First-principles data

According to HSE06 hybrid DFT, the magnesium titanium nitride Mg4TiN4 [P-1] has a minimum site-exchange energy of two unlike atoms of 1.28 eV.
At the r2SCAN meta-GGA level, inverse spinel NiFe2O4 [Imma] (elements: metals) shows a minimum site-exchange energy of two unlike atoms of 0.04 eV.
At the r2SCAN meta-GGA level, the samarium magnesium silicide Sm2MgSi2 [P4/mbm] (elements: metals) shows a minimum site-exchange energy of two unlike atoms of 2.35 eV.